Simulation summary

crystal	space group	theory	E_hull [meV per atom]	E_coh [eV atom⁻¹]	N(E_F) [per eV per atom]	Sommerfeld constant without mass enhancement [mJ/(mol K²)]	density [g/cm3]
YLaSi2	Amm2, orthorhombic	r2SCAN	40	5.16	0.50	4.76	4.93